First-principles data

Ti₂N(110) covered by V₃Sb(111)
functional: r²SCAN+rVV10
work of separation: 4.45 J/m²
shortest distance across: 2.34 Å
contact potential: 0.53 eV

P2/c InTaO4(110) on R-3 MgTiO3(10-14)
functional: r²SCAN+rVV10
work of separation: 1.75 J/m²
shortest distance across: 1.98 Å
interface dipole: 0.385 eV